Computed values

(111) Ga2MgZr surface (space group P4/mmm); r2SCAN; r2SCAN energy change on adsorption of NH3 without dissociation -0.87 eV
(0001) S2Sc4Se surface (space group R-3m); r2SCAN; r2SCAN energy change on adsorption of NH3 without dissociation -1.06 eV